First-principles data

monoclinic TcK₂I₂Cl₄ (space group C2/m) by r2SCAN+rVV10 shifted to the HSE06 gap → long-wavelength limit of the optical refractive index n_∞ 2.07, optical dielectric constant 4.28, index of refraction at 589 nm 2.27, birefringence Δn at long wavelengths 0.260, refractive-index anisotropy at 589 nm 0.430, direct optical absorption onset E_onset at 1 μm⁻¹ 2.66 eV
monoclinic LiCuSO₅H (space group P2₁/m) by r²SCAN → magnetic moment 0.11 μB per atom
orthorhombic Sn₂CeLi (space group Cmcm) by r²SCAN → magnetic moment 0.00 μB per atom
trigonal tellurium disulfide (space group P3̄m1) by M08-HX → calculated lowest direct band-gap energy E_dir 2.694 eV
rhombohedral Sc₃Y₄ (space group R3̄) by r²SCAN → product of resistivity and electron mean free path along the least favourable axis 37.8 ×10⁻¹⁶ Ω m², degree of spin polarization of the current 12 %
β-cristobalite-type GeO2 (space group I-42d), +3% biaxial strain in the (001) plane by r²SCAN → unit cell dimension a 5.210 Å, unit-cell parameter c 7.324 Å, theoretical density 3.496 g/cc, ε_⊥ (normal to the (001) plane) -2.788 %; vs measured: unstrained GeO2 (rutile, P42/mnm): density 6.286 g/cm³ (293 K, X-ray)
tetragonal AlTa₈ (space group I4/mmm), +1% biaxial strain in the (001) plane, other dimensions held by r²SCAN → lowest zone-centre optic mode frequency (negative when imaginary) 63.01 cm^-1
W3Al (space group Pm-3n) by r²SCAN → modulus of rigidity 155 GPa, elastic modulus 390 GPa, Poisson ratio (ν) 0.26, theoretical density 15.6 g/cc, hydrostatic bulk modulus 268 GPa, A^U 0.28